First-principles data

Within DFT-r2SCAN, Ca₂Ag₃InGe₄ (P4̄m2) is found to have a number of electrons in occupied 4s states per Ge atom of 1.6, a barycentre of the filled part of the Ge 4s band referenced to the Fermi energy of -8.45 eV, a number of electrons in occupied 4p states per Ge atom of 3.3 and a barycentre of the filled part of the Ge 4p band referenced to the Fermi energy of -2.90 eV. Within DFT-r2SCAN, Zr₂CrMnCo₂ (Cmcm) (remark: doubtful: it relaxed to a cell whose proportions differ from the given one's by over 8%) is found to have an electronic density of states near the Fermi level (within about 0.4 eV) of 0.752 states/eV per atom, a spin polarisation in the vicinity of the Fermi level of -8.72 %, a Voigt–Reuss–Hill shear modulus of 69.22 GPa, an E_Hill of 176.4 GPa, a largest local magnetic moment (spin contribution) of 3.066 μB and a Poisson's ratio νH in the Hill approximation of 0.274. Within DFT-r2SCAN, Ba₂YbReO₆ (Fm3̄m) is found to have a net spin moment of 0.00 Bohr magnetons per atom. Interstitial strontium in SrSc₂F₈ (C2/m) (under the most favorable growth conditions for the defect) was studied in r²SCAN with HSE06 band edges (remark: further charges may be stable), where its formation energy at the VBM for charge state +2 equals -7.92 eV. Ba₂MnUTe₆ (I4/m) was studied in r²SCAN+rVV10, where its theoretical energy gap equals 0.00 eV. The (001) facet of Sr₂Pb (Pnma) (d_slab = 10.1 Å) was studied in HISS, where its surface electron affinity equals 2.44 eV. ZnAlAsS (R3m) (-1.2% biaxial strain in the (0001) plane) was studied in DFT-HSE06, where its theoretical energy gap equals 2.29 eV. Within DFT-r2SCAN, Mg₃PtO₂(BO₃)₂ (C2/m) is found to have an elastic tensor component C46 of -9.6 GPa. Within r²SCAN+rVV10, C13H14Cl2N2O2RuS (P-1) is found to have a number of electrons in occupied 2p states per N atom of 3.1, an occupied N 2p band center relative to the valence band maximum of -6.47 eV, a number of electrons in occupied 1s states per H atom of 0.7, an occupied H 1s band center relative to the valence band maximum of -5.94 eV, a number of electrons in occupied 4d states per Ru atom of 6.3 and an occupied Ru 4d band center relative to the valence band maximum of -2.56 eV. Within r²SCAN+rVV10, C₇H₁₂O₁₀PbS (P1̄) is found to have an effective hole mass along a direction 6° from the a axis of 3.2 m_0 and a hole effective mass at 19° from the c axis of 13 m_0. Within DFT-r2SCAN, PtVB₅P₆O₂₆ (P2) is found to have a formation energy of -2.32 eV/atom. Within DFT-r2SCAN, LiAgO (Cmmm) (remark: doubtful: the cell and its end members may not have kept one structure) is found to have a mixing energy relative to Li₂O and Ag₂O in the P42/mnm structure of -24.76 meV/atom. Within r²SCAN+U, ZnMn₂GaO₆ (P1) is found to have a Vzz at the Zn nucleus of 4.91 ×10²¹ V/m², an electric field gradient asymmetry η at the zinc nucleus of 0.43, a magnitude of CQ(Zn) of 14.5 MHz, a highest pure quadrupole resonance frequency of zinc of 4.20 MHz, a Vzz at the Ga nucleus of 4.29 ×10²¹ V/m² and an electric field gradient asymmetry η at the gallium nucleus of 0.17. Rb₃TaS₄ (Pnma) was studied in r²SCAN and r²SCAN+rVV10, where its high-frequency dielectric constant ε∞ equals 3.44, its ionic dielectric constant equals 3.67, its real part of the refractive index equals 1.86, its birefringence equals 0.023, its optical reflectivity at photon energies below Eg equals 0.090 and its electronic polarisability equals 27.0 Å³ per formula unit. Within r²SCAN+rVV10 with HSE06 band edges, a chlorine-for-selenium substitution in AgGaP₂Se₆ (P3̄1c) (remark: further charges may be stable) is found to have a (+/-) thermodynamic transition level above the valence band edge of 0.89 eV and a (+/-) thermodynamic transition level below the conduction band edge of 0.47 eV. HfTiZn2 (P4/mmm) was studied in DFT-r2SCAN, where its product of resistivity and electron mean free path along the least favourable axis equals 38.7 ×10⁻¹⁶ Ω m².